Au<sub>3</sub>O<sub>6</sub>Tl [C2/m]
functional: r2SCAN+rVV10 shifted to the HSE06 gap
refractive index at long wavelengths: 2.55
electronic permittivity: 6.52
refractive index at 589 nm: 2.74
birefringence at long wavelengths: 0.610
birefringence at 589 nm: 0.726
onset of direct absorption at 1 per μm: 3.02 eV

AgBiSnSe3 [P21/m]
functional: r2SCAN shifted to the HSE06 gap+SOC
refractive index at long wavelengths: 4.27
electronic permittivity: 18.3
refractive index at 589 nm: 4.65
birefringence at long wavelengths: 0.778
birefringence at 589 nm: 0.294
onset of direct absorption at 1 per μm: 1.06 eV

C<sub>19</sub>H<sub>15</sub>NO<sub>2</sub>S [P-1]
functional: r2SCAN+rVV10 shifted to the HSE06 gap
refractive index at long wavelengths: 1.88
electronic permittivity: 3.54
refractive index at 589 nm: 1.98
birefringence at long wavelengths: 0.390
birefringence at 589 nm: 0.480
Abbe number: 10

Rb<sub>3</sub>SmTe<sub>6</sub>Tm<sub>2</sub> [C2/m]
functional: r2SCAN+rVV10 shifted to the HSE06 gap
refractive index at long wavelengths: 2.47
electronic permittivity: 6.09
refractive index at 589 nm: 2.75
birefringence at long wavelengths: 0.152
birefringence at 589 nm: 0.270
onset of direct absorption at 1 per μm: 2.90 eV

Br<sub>4</sub>I<sub>2</sub>IrTl<sub>2</sub> [C2/m]
functional: r2SCAN+rVV10 shifted to the HSE06 gap
refractive index at long wavelengths: 2.95
electronic permittivity: 8.68
refractive index at 589 nm: 2.45
birefringence at long wavelengths: 0.887
birefringence at 589 nm: 0.366
onset of direct absorption at 1 per μm: 0.90 eV

Au<sub>3</sub>Cs<sub>2</sub>F<sub>12</sub>Na [R-3]
functional: r2SCAN shifted to the HSE06 gap
refractive index at long wavelengths: 1.59
electronic permittivity: 2.54
refractive index at 589 nm: 1.61
birefringence at long wavelengths: 0.085
birefringence at 589 nm: 0.091
Abbe number: 47

AuInMg<sub>2</sub>Se<sub>4</sub> [I-42m]
functional: r2SCAN+rVV10 shifted to the HSE06 gap
refractive index at long wavelengths: 2.52
electronic permittivity: 6.34
refractive index at 589 nm: 2.78
birefringence at long wavelengths: 0.076
birefringence at 589 nm: 0.100
onset of direct absorption at 1 per μm: 1.64 eV

Rb5ErHfMo6O24 [R-3c]
functional: r2SCAN shifted to the HSE06 gap
refractive index at long wavelengths: 1.85
electronic permittivity: 3.43
refractive index at 589 nm: 1.89
birefringence at long wavelengths: 0.035
birefringence at 589 nm: 0.038
Abbe number: 32

PbAl2O4 [Ama2]
functional: r2SCAN shifted to the HSE06 gap
refractive index at long wavelengths: 1.84
electronic permittivity: 3.40
refractive index at 589 nm: 1.88
birefringence at long wavelengths: 0.028
birefringence at 589 nm: 0.031
Abbe number: 33
expt.: PbAl2O4 (phase not stated): refractive index 1.85 (at 589 nm, least principal value)

H<sub>14</sub>SiC<sub>4</sub>N<sub>2</sub>F<sub>6</sub> [P-1]
functional: r2SCAN+rVV10 shifted to the HSE06 gap
refractive index at long wavelengths: 1.47
electronic permittivity: 2.16
refractive index at 589 nm: 1.48
birefringence at long wavelengths: 0.007
birefringence at 589 nm: 0.008
Abbe number: 99

CsVF<sub>6</sub> (cesium hexafluorovanadate(V)) [R-3m]
functional: r2SCAN shifted to the HSE06 gap
refractive index at long wavelengths: 1.62
electronic permittivity: 2.62
refractive index at 589 nm: 1.65
birefringence at long wavelengths: 0.003
birefringence at 589 nm: 0.003
Abbe number: 27

RbMoO2(AsO4) [Fddd]
functional: r2SCAN shifted to the HSE06 gap
refractive index at long wavelengths: 1.84
electronic permittivity: 3.37
refractive index at 589 nm: 1.88
birefringence at long wavelengths: 0.104
birefringence at 589 nm: 0.114
Abbe number: 29

Zr2SeS3 [C2/m]
functional: r2SCAN+rVV10 shifted to the HSE06 gap
refractive index at long wavelengths: 2.92
electronic permittivity: 8.56
refractive index at 589 nm: 3.84
birefringence at long wavelengths: 0.496
birefringence at 589 nm: 1.238
onset of direct absorption at 1 per μm: 2.07 eV

AtCl<sub>2</sub>Gd [C2/m]
functional: r2SCAN+rVV10 shifted to the HSE06 gap
refractive index at long wavelengths: 1.88
electronic permittivity: 3.55
refractive index at 589 nm: 1.93
birefringence at long wavelengths: 0.113
birefringence at 589 nm: 0.132
Abbe number: 26

Ag<sub>2</sub>F<sub>8</sub>LiPb [P1]
functional: r2SCAN shifted to the HSE06 gap
refractive index at long wavelengths: 2.05
electronic permittivity: 4.19
refractive index at 589 nm: 1.51
birefringence at long wavelengths: 0.581
birefringence at 589 nm: 0.415
onset of direct absorption at 1 per μm: 1.30 eV

Br<sub>6</sub>GdRh [C2]
functional: r2SCAN+rVV10 shifted to the HSE06 gap
refractive index at long wavelengths: 2.13
electronic permittivity: 4.55
refractive index at 589 nm: 2.25
birefringence at long wavelengths: 0.042
birefringence at 589 nm: 0.055
Abbe number: 11

KFeAs [P4/nmm]
functional: r2SCAN+rVV10 shifted to the HSE06 gap
refractive index at long wavelengths: 3.03
electronic permittivity: 9.18
refractive index at 589 nm: 4.29
birefringence at long wavelengths: 0.716
birefringence at 589 nm: 2.634
onset of direct absorption at 1 per μm: 1.46 eV

CdZn2O3 [Cc]
functional: r2SCAN shifted to the HSE06 gap
refractive index at long wavelengths: 2.11
electronic permittivity: 4.44
refractive index at 589 nm: 2.29
birefringence at long wavelengths: 0.018
birefringence at 589 nm: 0.013
onset of direct absorption at 1 per μm: 1.73 eV

Cl<sub>6</sub>Li<sub>2</sub>ScTl [R-3]
functional: r2SCAN+rVV10 shifted to the HSE06 gap
refractive index at long wavelengths: 1.76
electronic permittivity: 3.11
refractive index at 589 nm: 1.80
birefringence at long wavelengths: 0.036
birefringence at 589 nm: 0.041
Abbe number: 30

YSe<sub>2</sub> (yttrium diselenide) [Immm]
functional: r2SCAN+rVV10 shifted to the HSE06 gap
refractive index at long wavelengths: 2.72
electronic permittivity: 7.40
refractive index at 589 nm: 2.93
birefringence at long wavelengths: 0.248
birefringence at 589 nm: 0.285
onset of direct absorption at 1 per μm: 1.67 eV

Ag<sub>2</sub>Cl<sub>8</sub>NbRb [P-1]
functional: r2SCAN+rVV10 shifted to the HSE06 gap
refractive index at long wavelengths: 2.23
electronic permittivity: 4.96
refractive index at 589 nm: 2.06
birefringence at long wavelengths: 0.362
birefringence at 589 nm: 0.489
onset of direct absorption at 1 per μm: 1.04 eV

Tl2CdI2Cl2 [I4/mmm]
functional: r2SCAN shifted to the HSE06 gap+SOC
refractive index at long wavelengths: 2.22
electronic permittivity: 4.91
refractive index at 589 nm: 2.34
birefringence at long wavelengths: 0.064
birefringence at 589 nm: 0.081
Abbe number: 12

MnGa2I8 [C2/m]
functional: r2SCAN+U+rVV10 shifted to the HSE06 gap
refractive index at long wavelengths: 2.12
electronic permittivity: 4.50
refractive index at 589 nm: 2.22
birefringence at long wavelengths: 0.104
birefringence at 589 nm: 0.128
Abbe number: 13

B<sub>4</sub>CeO<sub>12</sub>V<sub>3</sub> [R32]
functional: r2SCAN+U shifted to the HSE06 gap
refractive index at long wavelengths: 1.86
electronic permittivity: 3.48
refractive index at 589 nm: 1.90
birefringence at long wavelengths: 0.066
birefringence at 589 nm: 0.066
Abbe number: 36